Calculated properties

According to a hydrogen-like model (on r²SCAN's band mass), Li on Be's site in BeZnSi2As4 (I-4) (remark: a hydrogen-like estimate) has a defect's acceptor level, above the valence-band top of 0.05 eV and a defect's deepest level, from the nearer band edge of 0.05 eV.